DFT results

Zn2Ga4Al5 (P-1)
functional: r²SCAN
spectral reflectance R(λ) at 450 nm: 89 %
spectral reflectance R(λ) at 550 nm: 89 %
spectral reflectance R(λ) at 633 nm: 88 %
spectral reflectance R(λ) at 650 nm: 88 %

KLiBeF4 (P63), free carriers (electrons)
functional: r²SCAN with spin–orbit coupling
maximum S²σ/τ at 300 K: 3.4 ×10¹⁰ W/(m K² s)
maximum S²σ/τ at 600 K: 9.6 ×10¹⁰ W/(m K² s)

Pt2CuAl (I4/mmm), (111) surface
functional: r²SCAN+rVV10
work function: 4.76 eV

NbRuRhAl (P4mm), (110) slab, 8.5 Å slab
functional: r²SCAN
near-Fermi-level density of states (DOS, window half-width ≈ 0.2 eV): 0.529 states/eV per atom

CaZnAsF (P4/nmm), free carriers (electrons)
functional: HSE06 with spin–orbit coupling
maximum S²σ/τ at 300 K: 12 ×10¹⁰ W/(m K² s)
maximum S²σ/τ at 600 K: 36 ×10¹⁰ W/(m K² s)
maximum S²σ/τ at 900 K: 67 ×10¹⁰ W/(m K² s)

MgHf2Zr (P4mm)
functional: r²SCAN
principal component of the electric field gradient at the magnesium site: -1.07 ×10²¹ V/m²
Mg quadrupolar asymmetry parameter η_Q: 0.00
size of the Mg NMR quadrupolar coupling C_Q: 5.14 MHz
highest nuclear quadrupole resonance frequency of magnesium: 1.54 MHz
principal component of the electric field gradient at the zirconium site: -0.56 ×10²¹ V/m²
Zr quadrupolar asymmetry parameter η_Q: 0.00

RbNa2Cu3As2 (R-3m)
functional: r²SCAN shifted to the HSE06 gap
n(E ⊥ c) at 589 nm: 4.77
refractive index n in the crystallographic c direction at λ = 589 nm: 3.24

ordered HfSSe0.25Te0.75 (P3m1), La_Hf (next to 3 S and 3 Se), 1 out of 12
functional: MS1
remark: doubtful: it includes the strain energy of another functional's geometry
energy of substitution: -0.22 eV

defect chalcopyrite ZnGa2S4, S_Ga, 2c site at fractional coordinates (0, 0.5, 0.25), growth optimized for forming this defect
functional: r²SCAN with HSE06 band edges
remark: further charges may be stable
charge-state +3 formation energy (E_F at the VB maximum): 1.32 eV
charge-state +2 formation energy (E_F at the VB maximum): 1.36 eV
charge-state +1 formation energy (E_F at the VB maximum): 1.54 eV
charge-state 0 formation energy (E_F at the VB maximum): 2.60 eV
charge-state -1 formation energy (E_F at the VB maximum): 4.42 eV
charge-state -2 formation energy (E_F at the VB maximum): 7.31 eV

Y5PdIn2 (Pbam)
functional: r²SCAN
Y 4d contribution to N(E_F) in states per eV per Y atom: 0.86
Pd 4d contribution to N(E_F) in states per eV per Pd atom: 0.18
In 5s contribution to N(E_F) in states per eV per In atom: 0.015
In 5p contribution to N(E_F) in states per eV per In atom: 0.33

Sc2Co3Ge (P63/mmc)
functional: AM05
formation energy from the elements: -0.56 eV per atom

Ti10Ga3Sb3 (Fmm2)
functional: PBEsol
net spin moment: 0.00 μ_B/atom